SnGe$_2$SiTe$_2$S$_6$ [P1] was studied in r²SCAN, where its unit-cell volume equals 338.2 Å³, its number of formula units Z equals 1 and its volume per atom equals 28.18 Å³. RbNaLiP [R3m] was studied in GGA-PBEsol, where its conventional cell volume (hexagonal axes) equals 334.3 Å³ and its number of atoms in the cell equals 12. Within GFN1-xTB (tight binding), wurtzite InAs [P6$_3$mc] is found to have a unit cell volume of 112.4 Å³ and a number of formula units Z of 2. Within GGA-PBE, NaCs$_2$Cl$_3$ [P-3m1] is found to have a cell volume (Z = 1) of 223.5 Å³. MoHfS$_2$Te$_2$ [P3m1] was studied in vdW-DF, where its conventional cell volume (6 atoms) equals 156.5 Å³. Sc$_2$N [P6$_3$mc] was studied in r²SCAN, where its unit cell volume equals 96.39 Å³ and its number of formula units Z equals 2. Within r²SCAN, Ge2Te3 [P1] is found to have a conventional cell volume (Z = 2) of 314.0 Å³. rutile MnF2 [P42/mnm] was studied in rev-vdW-DF2, where its volume of the unit cell (Z = 2) equals 79.02 Å³. RbCN [Pmmn] was studied in r²SCAN, where its unit cell volume (6 atoms) equals 157.8 Å³. Within r²SCAN, Ge(TeO3)2 [P21/c] is found to have a unit cell volume (18 atoms) of 276.1 Å³ and a volume per atom of 15.34 Å³. MnScF$_5$ [C2/c] was studied in r²SCAN, where its conventional cell volume equals 395.2 Å³ and its number of atoms in the cell equals 28. Within vdW-DF2, USi3 [Pm-3m] is found to have a conventional cell volume of 72.16 Å³, a number of atoms in the cell of 4 and a volume per atom of 18.04 Å³. wurtzite ZnS was studied in PET-OMat-S (machine-learned potential), where its cell volume (4 atoms) equals 80.90 Å³. Within r2SCAN+rVV10, Mg$_3$GeSe$_4$ [I4/mmm] is found to have a cell volume V (Z = 2) of 332.3 Å³. Within r2SCAN+D3(BJ)-ATM, B$_4$P$_3$Sb [Amm2] is found to have a volume of the unit cell of 209.0 Å³ and a number of atoms in the cell of 16. Within LDA, AgNi$_4$Nb [F-43m] is found to have a cell volume (Z = 4) of 285.9 Å³.